DFT results

| crystal | symmetry | functional | result |
|---|---|---|---|
| CsK2PuCl5 | Immm | r²SCAN+rVV10 | volume of the unit cell 619.0 Å³; number of formula units Z 2; volume per atom 34.39 Å³ |
| TiNbAl | I4mm | DFT-PBEsol | volume of the conventional unit cell (Z = 2) 99.12 Å³; volume per atom 16.52 Å³ |
| aluminum nitride | F-43m | vdW-DF-cx | volume of the conventional unit cell (8 atoms) 84.48 Å³; volume per atom 10.56 Å³ |
| AuGaO2 | I41/a | r²SCAN+rVV10 | unit cell volume 440.0 Å³; number of atoms in the cell 32 |
| Pb4SSe2Te | Pmm2 | DFT-PBEsol | unit cell volume 233.3 Å³; number of formula units Z 1 |
| Ca2Pd3Zn | R-3m | DFT-PBEsol | cell volume (hexagonal axes) 327.5 Å³; number of atoms in the cell 18; volume per atom 18.19 Å³ |
| YAg | Pm-3m | DFT-PBEsol | unit cell volume (Z = 1) 46.00 Å³; volume per atom 23.00 Å³ |
| lanthanum arsenate | Cmc21 | DFT-PBE | volume of the conventional unit cell (24 atoms) 310.1 Å³ |
| Ca2Ir4Ga3Sn | P-4m2 | DFT-r2SCAN | unit-cell volume (Z = 1) 190.2 Å³; volume per atom 19.02 Å³ |
| Bi2Sb2STe5 | Pm | PBE+D3(BJ) | cell volume 312.5 Å³; number of formula units Z 1; volume per atom 31.25 Å³ |
| Ba2PtAuC8 | P-6m2 | DFT-r2SCAN | conventional cell volume (12 atoms) 198.0 Å³ |
| cubic inverse perovskite Ca3GeO | - | DFT-r2SCAN | cell volume V (Z = 1) 104.1 Å³; volume per atom 20.83 Å³ |
| TaSbS5 | I4mm | SevenNet-0 (machine-learned potential) | unit cell volume 491.2 Å³; number of formula units Z 2 |
| sodium fluoroberyllate | R-3 | r²SCAN+rVV10 | unit cell volume (hexagonal axes, 126 atoms) 1565 Å³; volume per atom 12.42 Å³ |
| Ca2ZrSnO6 | I4/m | DFT-r2SCAN | unit-cell volume (Z = 2) 257.3 Å³ |
| Ga8Sb7N | F-43m | r²SCAN+rVV10 | unit cell volume (Z = 4) 1654 Å³; volume per atom 25.85 Å³ |
| Zr5In2C3 | R-3m | DFT-r2SCAN | volume of the unit cell (hexagonal axes, 30 atoms) 520.8 Å³ |
| WMo | Cmme | DFT-r2SCAN | volume of the unit cell 126.7 Å³; number of formula units Z 4; volume per atom 15.84 Å³ |
| Ba2ZrSnO6 | Fm-3m | HSEsol | volume of the unit cell 560.4 Å³; number of atoms in the cell 40 |
| Li3BaReN3 | R-3 | DFT-r2SCAN | conventional cell volume (hexagonal axes) 616.3 Å³; number of atoms in the cell 48 |
| hcp Ga | P63/mmc | r²SCAN-L | cell volume 37.09 Å³; number of atoms in the cell 2 |
| Zr2AgIn | P4/mmm | PET-MAD-S 1.6 (machine-learned potential) | unit cell volume 83.12 Å³; number of atoms in the cell 4 |
| RbGaS2 | C2/c | DFT-PBE | conventional cell volume (16 atoms) 490.4 Å³ |
| Na2CaPuBr8 | P2/m | r²SCAN+rVV10 | unit cell volume 384.4 Å³; number of atoms in the cell 12; volume per atom 32.03 Å³ |